{"formula": "Au1 Ca1 Ge1 Na1 S4", "sg": "#5", "xc": "GGA-PBEsol", "avg. NN distance at the Na site (2 neighbors) [angstrom]": 2.760}